Computed values

[r²SCAN] YAlH6 (R-3m), interstitial He: binding energy Eb of one inserted He atom = -1.74 eV, V(host + one He atom) − V(host) = 10.8 Å^3, total magnetic moment of the cell with one extra He atom relative to the pristine cell = 0.00 μ_B